{"formula": "Hf2CB", "sg": "R-3m, rhombohedral", "xc": "PBEsol", "phonon-limited resistivity at 300 K [μΩ cm]": 9.6}
{"formula": "iron oxyfluoride", "sg": "P31m, trigonal", "xc": "r2SCAN+U", "lead of parallel spins over the best other order [meV per magnetic atom]": -232}
{"formula": "sinoite (disilicon dinitride oxide)", "case": "P = 8 GPa", "xc": "r²SCAN", "computed band gap [eV]": 6.17}
{"formula": "ScAuSi", "sg": "F-43m, cubic", "xc": "PET-OMAD-S (machine-learned potential)", "remark": "without LO-TO splitting", "top optical phonon [cm-1]": 269}
{"formula": "In4Ge5Se4Br2", "sg": "R-3m, rhombohedral", "xc": "r2SCAN+rVV10", "energy of formation [eV/atom]": -0.45}
{"formula": "NaNCO", "sg": "R3m, rhombohedral", "case": "+1.5% biaxial strain parallel to (0001)", "xc": "r²SCAN", "mean electron mass [m_e]": 0.63}
{"formula": "Na2PtP", "sg": "Cmcm, orthorhombic", "xc": "PBEsol", "net moment [μB/atom]": 0.00}
{"formula": "Tm4Ag7In5", "sg": "P-43m", "xc": "PBE", "density [g/cm³]": 9.73, "energy above competing phases [meV/atom]": 24, "states at Fermi level [per eV per atom]": 0.27}
{"formula": "YBi2MnO8(001) surface", "sg": "C2/m, monoclinic", "xc": "HSE06, with the vacuum from r2SCAN", "surface ionisation energy by HSE06 [eV]": 8.04, "surface electron affinity by HSE06 [eV]": 6.60}
{"formula": "Li5Be2N3", "sg": "P-1, triclinic", "xc": "a learned potential, on a structure that the potential relaxed and DFT didn't", "volume by a learned potential, on a structure that it relaxed and DFT didn't [Å³ per atom]": 8.94, "formation energy by a learned potential, on a structure that it relaxed and DFT didn't [eV per atom]": -0.717, "energy above rivals by a learned potential, on a structure that it relaxed and DFT didn't [meV per atom]": 63}
{"formula": "cadmium oxide", "sg": "Fm-3m, cubic", "xc": "PBE", "density of states within about 0.2 eV of the Fermi level [states/eV per atom]": 0.038}
{"formula": "Na3MoO4Cl", "sg": "P-43m, cubic", "xc": "r²SCAN", "net moment [μB/atom]": 0.00}